Within r2SCAN+rVV10, Ba1 Sb2 Sn2 in R-3m, rhombohedral is found to have a closest Sn–Sb contact distance of 2.98 Å and a closest Ba–Sb contact distance of 3.47 Å.

Within r2SCAN+rVV10, La6 O1 P2 Se3 in C2/m, monoclinic is found to have a closest La–O contact distance of 2.63 Å, a closest La–P contact distance of 2.89 Å and a closest La–Se contact distance of 3.02 Å.